DFT results

Task: estimate the rVV10 result for BiTaO4 (Pnna).
Answer: conventional cell volume (Z = 4) 343.9 Å³

Task: estimate the HSE06 result for MnBi2 (Pnnm) (remark: not the ground state; doubtful: it relaxed to a cell whose proportions differ from the given one's by over 8%).
Answer: unit cell volume 170.6 Å³ and number of formula units Z 2

Q: What does HISS give for Zr3Ti2Ag (P4/mmm, tetragonal)?
A: The volume of the conventional unit cell is 122.4 Å³ and the number of formula units Z is 1.

Q: What does GFN1-xTB (tight binding) give for InB3NP3 (Pm)?
A: The unit cell volume is 108.0 Å³ and the number of atoms in the cell is 8.

Task: estimate the HSE06 result for fluorite calcium fluoride.
Answer: conventional cell volume 163.6 Å³ and number of atoms in the cell 12

Q: What does r²SCAN give for Sc2VTe4 (C2/m, monoclinic)?
A: The unit cell volume is 388.5 Å³, the number of formula units Z is 2 and the volume per atom is 27.75 Å³.

Q: What does rev-vdW-DF2 give for Ge2Al2S5 (P-3m1)?
A: The unit cell volume is 171.1 Å³ and the number of formula units Z is 1.

Task: estimate the r²SCAN result for YIn3Sc4Te4 (I4mm, tetragonal).
Answer: volume of the unit cell (24 atoms) 671.5 Å³

Task: estimate the PET-MAD-S 1.6 (machine-learned potential) result for hafnium(IV) nitride (C2/m, monoclinic).
Answer: conventional cell volume (14 atoms) 182.4 Å³

Q: What does r2SCAN+rVV10 give for platinum dioxide (R-3m, rhombohedral)?
A: The unit cell volume (hexagonal axes) is 208.4 Å³ and the number of formula units Z is 6.

Q: What does PBE give for B2 AuZn (Pm-3m)?
A: The volume of the unit cell (Z = 1) is 32.43 Å³.

Q: What does PET-OMat-S (machine-learned potential) give for Rb3K3Cd6As5P (P31m, trigonal)?
A: The cell volume (18 atoms) is 580.0 Å³.

Task: estimate the rVV10 result for Pd4Se7S (P3m1).
Answer: unit cell volume 248.4 Å³, number of formula units Z 1 and volume per atom 20.70 Å³

Task: estimate the SevenNet-0 (machine-learned potential) result for BaNiO2 (P3121).
Answer: unit cell volume 207.1 Å³, number of atoms in the cell 12 and volume per atom 17.26 Å³

Task: estimate the r²SCAN result for Cd7HgS6Se2 (P3m1).
Answer: unit cell volume 422.3 Å³ and number of formula units Z 1

Task: estimate the r2SCAN+rVV10 result for CeYb3S6 (P21/m, monoclinic).
Answer: conventional cell volume 451.8 Å³ and number of atoms in the cell 20